DFT results

Q: What does DFT-HSE06 give for CmFePO (P4/nmm)?
A: The calculated VBM–CBM gap is 0.97 eV.